Calculated properties

Formula, Theory, Remark, Result, observed
"NaCl(110) [Fm-3m]/CoAl2O4(110) [Fd-3m] stack, fit 2", r2SCAN+rVV10 with HSE06 band edges, -, valence offset (film less substrate) -2.64 eV; conduction offset (film less substrate) -1.04 eV, -
AgInO2(01-12) [R-3m]/ScAl3C3(10-14) [P6_3/mmc] stack, r2SCAN+rVV10 with HSE06 band edges, -, valence offset (film less substrate) -1.41 eV; conduction offset (film less substrate) -0.52 eV, -
MgTe2(100) [Pa-3]/PbSe(100) [Fm-3m] stack, r2SCAN+rVV10 with HSE06 band edges, -, valence offset (film less substrate) -0.807 eV, -
F-43m CdTe(110) on F-43m GaAs(110), r2SCAN+rVV10, this method missed its lab check, valence offset (film less substrate) -0.38 eV; conduction offset (film less substrate) -0.37 eV, "the interface of GaAs with CdTe: valence band offset 0.21 eV (GaAs's edge is the higher, (110) face, crystalline CdTe on cleaved GaAs(110), photoemission), conduction band offset 0.25 eV (in size, average, CdTe(111) on GaAs(001), photoemission)"
Cu3VS4(110) [P-43m]/YCrO3(100) [Pnma] stack, r2SCAN+rVV10 with HSE06 band edges, -, valence offset (film less substrate) 1.20 eV; conduction offset (film less substrate) -1.23 eV, -
C2/m SrBi2O4(100) on Pnma BeAl2O4(010), r2SCAN+rVV10 with HSE06 band edges, -, valence offset (film less substrate) 1.67 eV; conduction offset (film less substrate) -3.20 eV, -
CaMg2N2(0001) [P-3m1]/InAs(110) [F-43m] stack, r2SCAN+rVV10 with HSE06 band edges, -, valence offset (film less substrate) -4.78e-05 eV; conduction offset (film less substrate) 3.02 eV, -
R3m MoS2(0001) on P42/mnm MgF2(101), r2SCAN+rVV10 with HSE06 band edges, -, valence offset (film less substrate) 4.91 eV; conduction offset (film less substrate) -3.31 eV, -